Computed values

Rh₃Sb₂(202̄1) surface [P6̄m2, hexagonal]
functional: DFT (r2SCAN)
surface energy: 1.2 J m⁻²

InCl(210) surface [Fm3̄m, cubic]
functional: r2SCAN+rVV10
surface energy: 0.1 J m⁻²

CsY₃Te₄(0001) surface [R3̄m, rhombohedral], terminated at a different atomic plane
functional: DFT (PBEsol)
surface energy: 0.5 J m⁻²

Mg₂RuH₆(110) surface [Fm3̄m, cubic], top layer half a layer of H, then Mg₂RuH₂
functional: DFT (r2SCAN)
surface energy: 0.8 J m⁻²

UMoO₆(010) surface [P2₁/c, monoclinic]
functional: DFT (r2SCAN)
surface energy: 0.3 J m⁻²

NaLiMg₂Al(PO₄)₃(101) surface [Iba2, orthorhombic]
functional: DFT (r2SCAN)
remark: perhaps lowered by a distortion
surface energy: 1.2 J m⁻²

Ca₅Al₂Si₃O₁₄(101̄) surface [C2/c, monoclinic], top layer Si, then CaO
functional: DFT (r2SCAN)
surface energy: 1.4 J m⁻²

Au₃Ag₄(010) surface [Immm, orthorhombic], film thickness 8.2 Å
functional: DFT (PBEsol)
surface energy: 1.2 J m⁻²

TbFeSi(001) surface [P4/nmm, tetragonal]
functional: DFT (r2SCAN)
surface energy: 0.8 J m⁻²

Cs₂Rb₃KTa₂O₈(145̄0) surface [R3, rhombohedral]
functional: DFT (r2SCAN)
remark: perhaps lowered by a distortion
surface energy: 0.3 J m⁻²

Pt3Si4 [C2/m], (10-1) surface
functional: DFT (r2SCAN)
surface energy: 1.2 J m⁻²

CeMgV2O8 [C2/m], (10-1) surface
functional: DFT (r2SCAN)
surface energy: 0.4 J m⁻²

Sb₃Se₄(0001) surface [R3̄m, rhombohedral], top layer Se, then Sb
functional: r2SCAN+rVV10
surface energy: 0.2 J m⁻²

Cs₂(N₃)I(213) surface [I4/mmm, tetragonal]
functional: r2SCAN+rVV10
surface energy: 0.3 J m⁻²

Zn5Al3 [Cmmm], (010) surface, ending in half a plane of Zn2Al2 over Zn3Al
functional: DFT (r2SCAN)
surface energy: 1.1 J m⁻²

IrAsTe(001) surface [P2₁3, cubic], film thickness 12.3 Å
functional: DFT (r2SCAN)
surface energy: 1.1 J m⁻²

Y3ScS6 [P21/m], (10-2) surface
functional: r2SCAN+rVV10
surface energy: 0.9 J m⁻²

LaRhBi₂(101) surface [P4/nmm, tetragonal]
functional: r2SCAN+rVV10
surface energy: 0.8 J m⁻²

Fe₂SiN₃(110) surface [Cmc2₁, orthorhombic]
functional: DFT (r2SCAN)
surface energy: 1.7 J m⁻²

Ni₂GeSi(001) surface [Pmn2₁, orthorhombic], non-spin-polarized
functional: DFT (r2SCAN)
surface energy: 1.7 J m⁻²

Ca₄Y₂Mn₃Al₉(201̄) surface [P3̄m1, trigonal]
functional: DFT (r2SCAN)
surface energy: 1.2 J m⁻²

Ba₅PbNb₂S₁₀(011) surface [Fmm2, orthorhombic]
functional: DFT (r2SCAN)
surface energy: 0.4 J m⁻²

stannite Cu2HgSnSe4 [I-42m], (101) surface
functional: DFT (r2SCAN)
surface energy: 0.4 J m⁻²

LaRhPdGe2 [P4/nmm], (100) surface
functional: DFT (r2SCAN)
surface energy: 1.2 J m⁻²

CaCu₂S₂(011̄3) surface [P3̄m1, trigonal]
functional: r2SCAN+rVV10
surface energy: 0.7 J m⁻²

Na [P42/mnm], (101) surface
functional: DFT (r2SCAN)
surface energy: 0.2 J m⁻²
expt.: Na (bcc, Im-3m): mean surface energy = 0.273 J/m² (polycrystal, ultrasonic measurement)

CsCuCoF₆(010) surface [C2/c, monoclinic]
functional: DFT (r2SCAN)
remark: may be polar
surface energy: 0.5 J m⁻²

BaPdO₃(111) surface [Pm3̄m, cubic]
functional: DFT (r2SCAN)
surface energy: 1.1 J m⁻²

CaMgAuAl(100) surface [C2/m, monoclinic], film thickness 10.3 Å
functional: DFT (r2SCAN)
surface energy: 0.7 J m⁻²

α-UO3 [P-3m1], (10-10) surface
functional: DFT (r2SCAN)
surface energy: 0.4 J m⁻²